DFT results

r2SCAN meta-GGA gives Ga2ZnCu4Mg in P4/mmm a unit cell volume of 106.1 Å³ and a number of atoms in the cell of 8.
HSE06 hybrid DFT gives TaYO4 in Pmn21 a unit cell volume of 152.9 Å³ and a number of formula units Z of 2.